DFT results

Compound; Space group; System; Method; Remark; Result
monoclinic fergusonite-type holmium niobate (110) surface; -; terminated by HoO over O; DFT-r2SCAN; -; surface energy 1.28 J/m2
K₃ScU₂Se₆; C2/m; -; r²SCAN+rVV10; -; "electrons per atom (filled shells, K 3p) 6.0; band centre from the valence band top (filled shells, K 3p) -15.05 eV; electrons per atom (filled shells, Sc 3d) 1.6; electrons per atom (filled shells, U 6d) 2.0; electrons per atom (filled shells, U 5f) 3.1; band centre from the valence band top (filled shells, U 5f) -0.42 eV"
BaZrBr6; C2/m; -; DFT-HSE06; -; "calculated least direct gap 3.74 eV; calculated band gap with spin-orbit coupling 3.49 eV"
AgGaSiSe4; I-4; Si vacancy, in the growth that favours it most; r²SCAN+rVV10 with HSE06 band edges; further charges may be stable; "formation energy with Fermi level at valence band top (charge -3) 7.12 eV; formation energy with Fermi level at valence band top (charge -4) 9.57 eV"
sodium tantalate; R3c; -; SCAN; -; mean electron effective mass 0.69 m_e
FeAl₂V₃O₁₂; C2/m; -; r²SCAN+U, with HSE06's ε∞; -; static dielectric constant 27.1
CaAl2O4; P21/c; interstitial Pd; DFT-r2SCAN; -; "binding energy of one added Pd atom -2.77 eV; volume that one added Pd atom takes up 8.6 Å³; change of the cell's net moment with one Pd atom added 0.00 μB"
Tl₄PaNp₃O₁₂; R3̄; -; r²SCAN+U; -; "nearest neighbours (Np–O) 2.01 Å; nearest neighbours (Pa–O) 2.18 Å; nearest neighbours (Tl–O) 3.05 Å"
Cs₃AgPo; P6₃/m; -; r²SCAN+rVV10; -; "colour CIELAB (L*) 48; colour CIELAB (a*) -5; colour CIELAB (b*) -7; colour CIELAB (C*) 9"
CaPtP₂; P2/m; -; DFT-r2SCAN; -; "plasma frequency 2.15 eV; rms Fermi velocity 6.52 ×10⁵ m/s; resistivity times mean free path 73.2 ×10⁻¹⁶ Ω m²; lowest plasma frequency 1.39 eV; highest plasma frequency 2.47 eV; resistivity times mean free path along best axis 57.3 ×10⁻¹⁶ Ω m²"
CoIrZn; I4mm; -; DFT-r2SCAN; -; "site moments (Co) 1.94 μB; site moments (Ir) 0.58 μB; site moments (Zn) -0.04 μB"
MnCr₂SnO₆; R3; -; DFT-PBEsol; -; lowest optical phonon at the zone centre (negative if imaginary) 157.0 cm⁻¹